Computed values

ScPd3(100) on top of KBr(100) by r²SCAN+rVV10 (remark: this method failed a lab check: work of separation) => work of separation per unit area 0.592 J m-2
hexagonal La(0001) on top of BaZnO2(10-10) by r²SCAN+rVV10 (remark: this method failed a lab check: work of separation) => work of separation per unit area 2.66 J m-2
Mo2GaC(0001) on top of t-ZrO2(001) by r²SCAN+rVV10 (remark: this method failed a lab check: work of separation) => work of separation per unit area 2.33 J m-2
TeO2(100) on top of BaO2(110) by r²SCAN+rVV10 => work of separation per unit area 0.549 J m-2, shortest interatomic distance across the interface 2.19 angstrom, interface dipole Δ 0.805 eV
4H SiC(10-10) on top of MgO(100) by r²SCAN+rVV10 => work of separation per unit area 1.19 J m-2, shortest interatomic distance across the interface 1.68 angstrom, interface dipole Δ 1.78 eV
SrRuO3(100) on top of CaF2(110) by r²SCAN+rVV10 (remark: this method failed a lab check: work of separation) => work of separation per unit area 1.11 J m-2
Ni3Ge(111) on top of CaF2(111) by r²SCAN+rVV10 (remark: this method failed a lab check: work of separation) => work of separation per unit area 0.45 J m-2
YFeO3(001) on top of MgF2(100) by r²SCAN+rVV10 => work of separation per unit area 1.81 J m-2, shortest interatomic distance across the interface 2.01 angstrom, interface dipole Δ -1.67 eV
HfRu(111) on top of Ca(111) by r²SCAN+rVV10 => work of separation per unit area 2.68 J m-2, shortest interatomic distance across the interface 2.71 angstrom, work function difference (HfRu minus Ca) 1.05 eV
P-6m2 WC(10-10) on Pnma SrNbO3(010) by r²SCAN+rVV10 => work of separation per unit area 3.23 J m-2, shortest interatomic distance across the interface 2.29 angstrom, work function difference (WC minus SrNbO3) 3.54 eV
Ag(110) on top of CaZrO3(010), lattice match 4 by r²SCAN+rVV10 (remark: this method failed a lab check: work of separation) => work of separation per unit area 0.941 J m-2
ZrB2(10-11) on top of Ni3N(0001) by r²SCAN+rVV10 => work of separation per unit area 4.56 J m-2, shortest interatomic distance across the interface 2.07 angstrom, work function difference (ZrB2 minus Ni3N) -1.14 eV
Al(001)–MgO(001) interface by r²SCAN+rVV10 (remark: this method failed a lab check: a work of adhesion's change between two substrates) => interface separation energy 0.52 J m-2, W_ad (capped at 2γ_metal) 0.52 J m-2, equilibrium contact angle 124 degrees
Pd4S(001) on top of NiSi(001) by r²SCAN+rVV10 => work of separation per unit area 4.27 J m-2, shortest interatomic distance across the interface 2.27 angstrom, work function difference (Pd4S minus NiSi) 0.112 eV
Sn(101) on top of NaN3(01-12) by r²SCAN+rVV10 (remark: this method failed a lab check: work of separation) => work of separation per unit area 0.28 J m-2
Au(111) on top of Ca2V2O7(001) by r²SCAN+rVV10 (remark: this method failed a lab check: work of separation) => work of separation per unit area 0.650 J m-2
Sb2Te(0001) on top of Ta5N6(0001) by r²SCAN+rVV10 => work of separation per unit area 1.82 J m-2, shortest interatomic distance across the interface 2.81 angstrom, work function difference (Sb2Te minus Ta5N6) 0.75 eV
Be(0001) on top of Bi2Ti4O11(201) by r²SCAN+rVV10 (remark: this method failed a lab check: work of separation) => work of separation per unit area 1.31 J m-2
BaO(100) on top of FeAs2(101) by r²SCAN+rVV10 => work of separation per unit area 0.863 J m-2, shortest interatomic distance across the interface 1.82 angstrom, interface dipole Δ -2.30 eV
KN3(112) on top of GeS(100) by r²SCAN+rVV10 => work of separation per unit area 0.29 J m-2, shortest interatomic distance across the interface 2.50 angstrom, interface dipole Δ -0.38 eV
TiAl(101)–AlN(11−20) interface by r²SCAN+rVV10 (remark: this method failed its lab check) => interface separation energy 2.32 J m-2, W_ad (capped at 2γ_metal) 2.32 J m-2, equilibrium contact angle 82 degrees
MgPd(110) on top of FePt(100) by r²SCAN+rVV10 => work of separation per unit area 3.33 J m-2, shortest interatomic distance across the interface 2.58 angstrom, work function difference (MgPd minus FePt) -0.456 eV
R-3m KHoS2(10-14) on I-42d ZnSnAs2(110) by r²SCAN+rVV10 => work of separation per unit area 0.52 J m-2, shortest interatomic distance across the interface 2.49 angstrom, interface dipole Δ -1.13 eV
RbLaS2(10-14) on top of PbSe(100) by r²SCAN+rVV10 => work of separation per unit area 0.783 J m-2, shortest interatomic distance across the interface 2.87 angstrom, interface dipole Δ -1.12 eV
LaOBr bilayer by r²SCAN+rVV10 => separation energy per unit area 0.401 J m-2, tangential interface stiffness (K_t) 58.9 GPa/nm, vdW gap between facing atomic planes 2.130 angstrom
R-3 ZnPdF6(01-12) on Pbca HfO2(010) by r²SCAN+rVV10 => work of separation per unit area 1.58 J m-2, shortest interatomic distance across the interface 1.93 angstrom, interface dipole Δ 0.967 eV
InGaZnO4(11-20) on top of PtO2(110) by r²SCAN+rVV10 => work of separation per unit area 1.42 J m-2, shortest interatomic distance across the interface 1.93 angstrom, interface dipole Δ -1.68 eV
Nb(110) on top of Ir2Si(001) by r²SCAN+rVV10 => work of separation per unit area 5.07 J m-2, shortest interatomic distance across the interface 2.54 angstrom, work function difference (Nb minus Ir2Si) -0.498 eV
HfTe3(001) on top of NaErS2(10-14) by r²SCAN+rVV10 (remark: this method failed a lab check: work of separation) => work of separation per unit area 0.39 J m-2
P4/nmm PbBrF(001) on R3m GeTe(11-20) by r²SCAN+rVV10 => work of separation per unit area 0.32 J m-2, shortest interatomic distance across the interface 3.42 angstrom, interface dipole Δ 0.05 eV
P63mc CdSe(11-20) on C2/c BiVO4(010) by r²SCAN+rVV10 => work of separation per unit area 0.62 J m-2, shortest interatomic distance across the interface 2.30 angstrom, interface dipole Δ -0.42 eV
GaSe(0001) (P63/mmc) on top of P(010) by r²SCAN+rVV10 => work of separation per unit area 0.29 J m-2, shortest interatomic distance across the interface 3.55 angstrom, interface dipole Δ -0.11 eV